Q: What does PBEsol+U give for Ag5Co2F12 (space group No. 12) (remark: without LO-TO splitting)?
A: The maximum zone-center phonon frequency (no LO-TO splitting) is 557 cm-1.

Q: What does TM give for MgCd2 (space group No. 69)?
A: The atomic volume is 20.5 Å^3/atom.

As measured, CdSiP2 (I-42d) has a band gap of 2.2 eV.
Q: What does DFT-HSE06 give for CdSiP2 (space group Pna21)?
A: The calculated energy band gap is 2.33 eV.

Task: estimate the HSE06 + spin-orbit coupling result for p-type carriers in Al2CS (space group No. 115).
Answer: Seebeck coefficient S at T = 900 K and doping concentration 1e+18 cm⁻³ 755 μV/K, Seebeck coefficient S at T = 900 K and doping concentration 1e+19 cm⁻³ 563 μV/K, Seebeck coefficient S at T = 900 K and doping concentration 1e+20 cm⁻³ 376 μV/K and Seebeck coefficient S at T = 900 K and doping concentration 1e+21 cm⁻³ 226 μV/K

Q: What does DFT-r2SCAN give for Cs3(AsF6)F (space group No. 127)?
A: The m*_DOS (electrons) is 13 mₑ, the 300 K effective density of conduction-band states N_C is 1.1e+21 cm⁻³, the CB1–CB2 separation within the CBM spin channel is 4.03 eV, the m_h* is 34 mₑ, the hole DOS effective mass is 18 mₑ and the effective DOS N_v (T = 300 K) is 1.9e+21 cm⁻³.

Task: estimate the DFT-r2SCAN result for Y2Fe15Al2 (space group No. 166).
Answer: Fermi-level density of states 0.61 per eV per atom

Q: What does r2SCAN+rVV10 give for Cs3Ce3SnS8 (space group No. 166)?
A: The orbital-resolved DOS at E_F for Ce 5d (eV⁻¹ per Ce atom) is 0.095, the orbital-resolved DOS at E_F for Ce 4f (eV⁻¹ per Ce atom) is 3.68, the orbital-resolved DOS at E_F for Sn 5s (eV⁻¹ per Sn atom) is 0.32, the orbital-resolved DOS at E_F for Sn 5p (eV⁻¹ per Sn atom) is 0.012 and the orbital-resolved DOS at E_F for S 3p (eV⁻¹ per S atom) is 0.057.

Task: estimate the r2SCAN+rVV10 shifted to the HSE06 gap result for CsAgTe2 (space group No. 12).
Answer: long-wavelength refractive index 2.86, ε_∞ 8.16, refractive index n (λ = 589 nm) 2.91, long-wavelength refractive-index anisotropy 1.020, birefringence at a wavelength of 589 nm 1.219 and direct optical absorption onset E_onset at 1 μm⁻¹ 1.00 eV

Task: estimate the DFT-r2SCAN result for CaPd3As2 (space group No. 12).
Answer: resistivity × MFP, worst axis 38.6 ×10⁻¹⁶ Ω m²

Q: What does DFT-r2SCAN give for TiCrGe (space group No. 139)?
A: The optical reflectivity R at 450 nm is 45 %, the optical reflectivity R at 550 nm is 50 %, the optical reflectivity R at 633 nm is 57 % and the optical reflectivity R at 650 nm is 57 %.

Q: What does r2SCAN with HSE06 band edges give for P vacancy in Be2Ge2As3P (space group C2) (in the growth that favours it most) (remark: further charges may be stable)?
A: The formation energy in the 0 charge state with the Fermi level at the valence band maximum is 1.99 eV and the formation energy in the -1 charge state with the Fermi level at the valence band maximum is 2.67 eV.

Task: estimate the r2SCAN+U result for UTa3O10 (space group No. 70).
Answer: O 2p electron count per atom (filled states) 4.8 and barycentre of the filled part of the O 2p band referenced to the valence band edge E_v -3.61 eV

Task: estimate the PET-OMat-S (machine-learned potential) result for CrPd5As (space group No. 123) (remark: not the ground state).
Answer: C44 69.02 GPa, polycrystalline Poisson's ratio ν (Hill average) 0.343, polycrystalline longitudinal elastic wave velocity v_l 4.668 km s⁻¹, isotropic aggregate V_S 2.284 km s⁻¹ and Debye temperature derived from elastic moduli 304.0 K

Q: What does DFT-r2SCAN give for Ti4Cu3Ga2 (space group No. 12)?
A: The free-carrier plasma frequency is 2.44 eV, the Fermi velocity v_F (rms) is 2.84 ×10⁵ m/s, the product of resistivity and mean free path is 25.2 ×10⁻¹⁶ Ω m², the smallest principal plasma frequency is 1.80 eV, the ħω_p (max) is 3.07 eV and the product of bulk resistivity and mean free path (ρ_0λ) along the optimal axis is 15.5 ×10⁻¹⁶ Ω m².

Task: estimate the r2SCAN+rVV10 result for an Au(100)/CsAu(110) junction, lattice match 2 (remark: this method failed a lab check: work of separation).
Answer: W_sep 1.22 J/m^2

Q: What does r2SCAN shifted to the HSE06 gap give for RbTlSnF6 (space group P-31c)?
A: The refractive index at 589 nm (E ⊥ c) is 1.57 and the c-axis refractive index at 589 nm is 1.59.

Task: estimate the r2SCAN+U+rVV10 result for NaIn2TiBr6 (space group No. 2).
Answer: conduction-band effective mass at 13° from the c axis 2.8 mₑ and electron effective mass along a direction 20° from [101] 4.9 mₑ

Task: estimate the DFT-r2SCAN result for K2W(O2)4 (space group No. 167).
Answer: m*_DOS (electrons) 19 mₑ, 300 K effective density of conduction-band states N_C 2.1e+21 cm⁻³, CB1–CB2 separation 0.00 eV, hole DOS effective mass 29 mₑ, effective DOS N_v (T = 300 K) 4e+21 cm⁻³ and splitting of the top two valence bands 0.00 eV

Task: estimate the r2SCAN+rVV10 result for a TaNi3(100)/NiAl(110) junction.
Answer: W_sep 4.41 J/m^2, shortest interfacial contact distance 2.42 angstrom and V_CPD 0.0458 eV

Task: estimate the r2SCAN with HSE06 band edges result for the crystalline Ti3Ag–a-HfSiO4 interface, interfacial oxygen 7 nm⁻² (remark: a learned potential made the glass; doubtful).
Answer: Φ_Bp 4.775 eV

Q: What does r2SCAN+rVV10 give for Na2CeYTe4 (space group No. 10)?
A: The energy above the ground-state hull is 4 meV per atom, the atomisation energy per atom is 4.19 eV per atom, the volumetric mass density is 5.04 g/cc and the ΔE_f with SOC is -1.561 eV per atom.

Task: estimate the PBEsol + spin-orbit coupling result for La3SnTe2 (space group Immm).
Answer: Tc with μ* = 0.10 0.00 K and Tc with μ* = 0.16 0.00 K

Task: estimate the DD-r2SCANH result for NaSmS2 (space group No. 166) (remark: 4f levels left out).
Answer: minimum direct energy gap less the fundamental gap with the dielectric-dependent hybrid DD-r²SCANH 0.75 eV

Q: What does DFT-PBEsol give for the (100) surface of Li2MgTiO4 (space group I-4m2) (6.0 Å film)?
A: The surface ionization energy is 5.59 eV.